K2SeI4 in I4/mmm
functional: GGA-PBEsol
Debye temperature from elastic constants: 112.7 K

HfSnO4 in Cmmm
functional: r²SCAN
shear modulus G: 104 GPa
modulus of elasticity in tension: 268 GPa
lateral contraction ratio ν: 0.29
theoretical density: 8.09 g/cm³
modulus of hydrostatic compression: 213 GPa
universal anisotropy index A^U: 1.7

Cu2GaBTe4 in I-4
functional: HSE
highest Γ-point phonon frequency of the simulation cell: 513.1 cm^-1

Ta12.9Hf8.5Zr8.5Al1.6O68.6 glass
functional: r²SCAN+rVV10
remark: a learned potential made the glass
mass per unit volume: 7.58 g/cm³

SbAsSe3 in Pnma
functional: HSE06+D3
theoretical smallest valence-to-conduction band separation at the same k-point: 0.96 eV
theoretical density: 5.95 g/cm³
energy relative to competing phases: 19 meV/atom

YScB4 in Immm
functional: mBEEF
formation energy per atom: -0.68 eV atom⁻¹

ThPt2 in I4/mmm
functional: r²SCAN
ρλ along the worst axis: 23.5 ×10⁻¹⁶ Ω m²

Hf3C2O(20-3) in C2/m
functional: r²SCAN+rVV10
surface energy per unit area: 2.28 J/m²

Nb2Pd3 in Immm, +3% uniaxial strain along [010]
functional: HSEsol+SOC
theoretical energy band gap: 0.00 eV

ZrCoCuAl in F-43m
functional: r²SCAN
theoretical energy band gap: 0.00 eV

Ti2SiGeO8 in I-4m2, constrained to the Zr2SiGeO8 lattice
functional: ωB97X
strong optical absorption onset E_onset at 10 μm⁻¹: 9.063 eV
R(589 nm): 8.823 %
index of refraction at 589 nm: 1.845
Im(ñ) at 589 nm: 0.000
index of refraction at 193 nm: 2.049
Im(ñ) at 193 nm: 0.000

Ba6Ca7 in R-3m
functional: r²SCAN
K0: 13 GPa